DFT results

r2SCAN predicts that CaIrZnIn in C2/m has a unit cell volume (Z = 4) of 334.4 Å³.